Crystal; Space group; Case; measured; Functional; Remark; Formation energy [eV per atom]
tellurium tetrafluoride (TeF4); P212121; -; formation enthalpy -1032.2 kJ/mol (298 K); r2SCAN+rVV10; -; -2.27
Ba2Ni2SnSbGe4; Amm2; -; -; optB86b-vdW; doubtful: it includes the strain energy of another functional's geometry; -0.52
BaSb5O8; P4/m; -; -; r2SCAN+D3(BJ); -; -1.40
Ba6PtAg2; P21/c; -; -; DFT (r2SCAN); -; -0.36
BaPd; P63/mmc; -; -; DFT (r2SCAN); -; -0.52
MgAl2HfO6; R3; -; -; mBEEF; -; -3.36
Ba2ZnWO6; Fm-3m; -; -; vdW-DF-cx; -; -2.62
tantalum digermanide (TaGe2); Pnma; -; -; DFT (r2SCAN); -; -0.15
LiGaSTe; Cc; -; -; hybrid DFT (HSE06); -; -0.93
ZnSnP0.75As1.25; I-42d; random solid solution; -; r2SCAN+rVV10; -; -0.25
Sr3CuGa3; C2/m; -; -; DFT (r2SCAN); -; -0.38
gadolinium scandate (GdScO3); Pnma; -; -; B3LYP; -; -3.83